r²SCAN gives Y3Pd2Pt (No. 11) a colour parameter L* of 75, an a* of 2, a CIE b* of 3 and a CIELAB chroma C* of 4.
r²SCAN gives SmAgAs2 (No. 62) a colour parameter L* of 75, an a* of -1, a CIE b* of 0.00 and a CIELAB chroma C* of 1.